Calculated properties

Task: estimate the SevenNet-0 (machine-learned potential) result for Sc3Se2S [Immm].
Answer: minimum optical phonon frequency ω_min at the Γ point (imaginary modes negative) 76.87 cm⁻¹

Q: What does SevenNet-0 (machine-learned potential) give for tetragonal Al2SrZn2 [I4/mmm, #139]?
A: The minimum optical phonon frequency ω_min at the Γ point (imaginary modes negative) is 86.27 cm⁻¹.

Task: estimate the PET-OMat-S (machine-learned potential) result for Ta4N3 [I4/mmm].
Answer: minimum optical phonon frequency ω_min at the Γ point (imaginary modes negative) 94.75 cm⁻¹

Task: estimate the PET-OMAD-S (machine-learned potential) result for chalcopyrite copper indium ditelluride (-1.5% (110) biaxial strain, out-of-plane dimension fixed).
Answer: minimum optical phonon frequency ω_min at the Γ point (imaginary modes negative) 42.05 cm⁻¹

Task: estimate the GGA-PBEsol result for rhombohedral Pb4SnTe5 [R-3m, #166].
Answer: minimum optical phonon frequency ω_min at the Γ point (imaginary modes negative) 32.87 cm⁻¹

Task: estimate the MACE-MPA-0 (machine-learned potential) result for ZrPt2Si3 [I4/mmm].
Answer: minimum optical phonon frequency ω_min at the Γ point (imaginary modes negative) -143.6 cm⁻¹

Task: estimate the DFT-LDA result for cubic SiZn2 [Fm-3m, #225] (+1% equibiaxial strain in (001)).
Answer: minimum optical phonon frequency ω_min at the Γ point (imaginary modes negative) 132.9 cm⁻¹

Q: What does GGA-PBEsol give for TiNbRu3Al [Amm2]?
A: The minimum optical phonon frequency ω_min at the Γ point (imaginary modes negative) is 133.1 cm⁻¹.

Task: estimate the rev-vdW-DF2 result for GaSeH [P1].
Answer: minimum optical phonon frequency ω_min at the Γ point (imaginary modes negative) 43.80 cm⁻¹

Q: What does HSE give for orthorhombic MoNb2 [Cmcm, #63]?
A: The minimum optical phonon frequency ω_min at the Γ point (imaginary modes negative) is 139.9 cm⁻¹.

Q: What does GGA-PBEsol give for orthorhombic CoIr2Ru2 [Immm, #71]?
A: The minimum optical phonon frequency ω_min at the Γ point (imaginary modes negative) is 117.9 cm⁻¹.

Task: estimate the r²SCAN result for monoclinic Ag2In2SSe4Zn [Cm, #8].
Answer: minimum optical phonon frequency ω_min at the Γ point (imaginary modes negative) 24.82 cm⁻¹

Task: estimate the r²SCAN result for orthorhombic BaCdF6Sr [Imm2, #44].
Answer: minimum optical phonon frequency ω_min at the Γ point (imaginary modes negative) 76.06 cm⁻¹, average electronic part of the relative permittivity 2.361 and long-wavelength refractive index n∞ averaged over polarisation directions 1.537

Task: estimate the EAM (force field) result for tetragonal Co4Cu5 [I4/mmm, #139].
Answer: minimum optical phonon frequency ω_min at the Γ point (imaginary modes negative) 153.5 cm⁻¹

Task: estimate the GGA-PBEsol result for orthorhombic Cd4HgS4Te [Imm2, #44] (+1% equibiaxial strain in (001)).
Answer: minimum optical phonon frequency ω_min at the Γ point (imaginary modes negative) 28.18 cm⁻¹

Task: estimate the MACE-MPA-0 (machine-learned potential) result for cubic InRh2Zn [Fm-3m, #225] (lattice fixed to that of FeRh2In).
Answer: minimum optical phonon frequency ω_min at the Γ point (imaginary modes negative) 151.6 cm⁻¹

Task: estimate the GGA-PBEsol result for L12 HfPt3 [Pm-3m].
Answer: minimum optical phonon frequency ω_min at the Γ point (imaginary modes negative) 117.5 cm⁻¹

Q: What does GGA-PBEsol give for InCuHgSiS4 [I-4]?
A: The minimum optical phonon frequency ω_min at the Γ point (imaginary modes negative) is 19.47 cm⁻¹.

Q: What does MACE-MPA-0+D3(BJ) (machine-learned potential) give for orthorhombic Bi6Ca4O13 [Amm2, #38]?
A: The minimum optical phonon frequency ω_min at the Γ point (imaginary modes negative) is 50.80 cm⁻¹.

Task: estimate the MACE-MPA-0 (machine-learned potential) result for tetragonal Cu2InRh [P4/mmm, #123].
Answer: minimum optical phonon frequency ω_min at the Γ point (imaginary modes negative) 104.8 cm⁻¹

Q: What does r²SCAN give for cubic antiperovskite Ca3GeO [Pm-3m] (+1.5% uniaxial strain along [001])?
A: The minimum optical phonon frequency ω_min at the Γ point (imaginary modes negative) is 88.05 cm⁻¹.

Task: estimate the PET-OMat-S (machine-learned potential) result for YScCuAg [F-43m].
Answer: minimum optical phonon frequency ω_min at the Γ point (imaginary modes negative) 65.85 cm⁻¹

Task: estimate the r²SCAN result for rhombohedral Co3GaSc2 [R-3m, #166] (uniaxial strain ε = -1% along [1-100]).
Answer: minimum optical phonon frequency ω_min at the Γ point (imaginary modes negative) 84.64 cm⁻¹

Q: What does PET-MAD-S 1.6 (machine-learned potential) give for Mg3Hf3NiPd5 [Cmm2]?
A: The minimum optical phonon frequency ω_min at the Γ point (imaginary modes negative) is 46.04 cm⁻¹.